r²SCAN+U+rVV10 gives Cs3Cu2MnCl9 (P-3m1, No. 164) a Drude plasma frequency of 1.86 eV, an RMS Fermi velocity of 4.49 ×10⁵ m/s, a bulk resistivity × electron mean free path of 64.9 ×10⁻¹⁶ Ω m² and a transport spin polarisation of 100 %. r²SCAN gives LaRhGa6 (P4/mmm) a Drude plasma frequency of 4.97 eV, an RMS Fermi velocity of 7.57 ×10⁵ m/s, a bulk resistivity × electron mean free path of 15.7 ×10⁻¹⁶ Ω m², a smallest intraband plasma frequency of 4.11 eV, a max. plasma freq. of 5.35 eV and a ρλ along the most favorable axis of 13.4 ×10⁻¹⁶ Ω m². r²SCAN gives Hf2Pd2Al (P4/mbm, No. 127) a Drude plasma frequency of 3.97 eV, an RMS Fermi velocity of 4.57 ×10⁵ m/s, a bulk resistivity × electron mean free path of 15.4 ×10⁻¹⁶ Ω m², a smallest intraband plasma frequency of 2.64 eV, a max. plasma freq. of 5.79 eV and a ρλ along the most favorable axis of 7.89 ×10⁻¹⁶ Ω m². r²SCAN predicts that Mg6GaSi (Amm2, No. 38) has a Drude plasma frequency of 5.41 eV, an RMS Fermi velocity of 7.69 ×10⁵ m/s, a bulk resistivity × electron mean free path of 14.1 ×10⁻¹⁶ Ω m², a smallest intraband plasma frequency of 4.84 eV, a max. plasma freq. of 6.29 eV and a ρλ along the most favorable axis of 11.6 ×10⁻¹⁶ Ω m².